First-principles data

According to r²SCAN+rVV10, Ba2CuP (barium copper phosphide) (P6_3/mmc) has a cell volume (Z = 4) of 585.8 Å³.

According to PBEsol, Mn2Co3Zn (P-3m1) has a cell volume (Z = 2) of 131.7 Å³.

At the PET-OMat-S (machine-learned potential) level, RbMgCrF6 (rubidium magnesium chromium fluoride) (P312) shows a cell volume (Z = 1) of 151.8 Å³.

According to r2SCAN, perovskite-type BCeRh3 has a cell volume (5 atoms) of 74.50 Å³.

At the r2SCAN level, ScTaO4 (scandium tantalum oxide) (P2_1) shows a cell volume of 131.4 Å³ and a number of atoms in the cell of 12.

At the r²SCAN-L level, InTe2 (C2/m) (remark: doubtful: it relaxed to a cell whose proportions differ from the given one's by over 8%) shows a cell volume (12 atoms) of 408.3 Å³.

At the HSE06 level, SrCu2Si (P63/mmc) shows a cell volume of 159.8 Å³ and a number of formula units Z of 2.

According to r²SCAN+rVV10, Pb2InGaTe5 (P21/c) has a cell volume of 1290 Å³, a number of atoms in the cell of 36 and a volume per atom of 35.82 Å³.

At the rSCAN level, GeSb2Se2Te2 (R-3m) shows a cell volume (hexagonal axes, Z = 3) of 566.5 Å³ and a volume per atom of 26.97 Å³.

According to PBEsol, HgS2Se2Zn3 (Amm2) has a cell volume of 356.4 Å³, a number of formula units Z of 2 and a volume per atom of 22.28 Å³.

At the r2SCAN level, Ag2MgSnS4 (silver magnesium tin sulfide) (I-4) shows a cell volume (Z = 2) of 382.4 Å³.

According to HSE06, Hf2TaNbN2 (hafnium tantalum niobium nitride) (P4mm) has a cell volume of 84.41 Å³, a number of atoms in the cell of 6 and a volume per atom of 14.07 Å³.

At the r²SCAN+rVV10 level, Ag2ReI6 (silver rhenium iodide) (R-3) shows a cell volume (hexagonal axes, Z = 3) of 895.6 Å³.

According to PBE, HfNbV2O8 (hafnium niobium vanadium oxide) (C2/m) has a cell volume of 271.1 Å³ and a number of atoms in the cell of 24.

According to r2SCAN, WN2 (tungsten nitride) (Fd-3m) has a cell volume of 614.9 Å³ and a number of formula units Z of 8.

At the r2SCAN level, TaNiSi (tantalum nickel silicide) (Pnma) shows a cell volume (12 atoms) of 158.9 Å³.

According to vdW-DF2, fluorite-type O2Sn (Fm-3m) has a cell volume of 144.6 Å³, a number of formula units Z of 4 and a volume per atom of 12.05 Å³.

At the PBEsol level, MgCo5 intermetallic (P-62m) shows a cell volume (6 atoms) of 67.57 Å³.

At the HISS level, Cr3Te4 (chromium telluride) (R-3) shows a cell volume (hexagonal axes, Z = 6) of 939.5 Å³.

According to r²SCAN+rVV10, CsHgBr3 (cesium mercury bromide) (Pmm2) has a cell volume of 174.3 Å³ and a number of formula units Z of 1.

According to r2SCAN, YMgTl intermetallic (F-43m) has a cell volume (12 atoms) of 343.4 Å³.

At the MACE-MPA-0 (machine-learned potential) level, Cu2NiIn intermetallic (P4/mmm) shows a cell volume (Z = 1) of 55.63 Å³ and a volume per atom of 13.91 Å³.

At the r2SCAN level, Y2Os3Al intermetallic (P6_3/mmc) shows a cell volume of 216.7 Å³, a number of atoms in the cell of 12 and a volume per atom of 18.06 Å³.

According to r2SCAN, Ca2Cu2Sn intermetallic (C2/c) has a cell volume of 437.4 Å³, a number of atoms in the cell of 20 and a volume per atom of 21.87 Å³.